Calculated properties

## trigonal Fr3HI2 [P-3m1]
HSE06+BSE results
binding energy of the lowest Q = 0 exciton: 0.940 eV
energy of the first bright exciton: 2.808 eV
index of refraction at 589 nm (excitons included): 2.012

## Sr2AlO3H [I4mm], +3% biaxial strain in the (110) plane, other dimensions held
HSE06+BSE results
binding energy of the lowest Q = 0 exciton: 0.648 eV
energy of the first bright exciton: 5.040 eV
index of refraction at 589 nm (excitons included): 2.020

## rhombohedral SiCl3 [R-3], -1.6% biaxial strain in the (0001) plane
HSE06+BSE results
binding energy of the lowest Q = 0 exciton: 1.992 eV
energy of the first bright exciton: 4.562 eV
index of refraction at 589 nm (excitons included): 1.750

## cubic TlNaFr2F6 [Fm-3m]
HSE06+BSE results
binding energy of the lowest Q = 0 exciton: 1.817 eV
energy of the first bright exciton: 4.034 eV
index of refraction at 589 nm (excitons included): 1.684